Calculated properties

hexagonal K2NaP (space group P63/mmc, hexagonal) / r2SCAN+rVV10 shifted to the HSE06 gap / refractive index at 589 nm (across c): 2.89 / refractive index at 589 nm (along c): 2.98
orthorhombic Rb2OsF8 (space group Imm2, orthorhombic) / r2SCAN shifted to the HSE06 gap / refractive index at 589 nm (along a): 1.59 / refractive index at 589 nm (along b): 1.59 / refractive index at 589 nm (along c): 1.55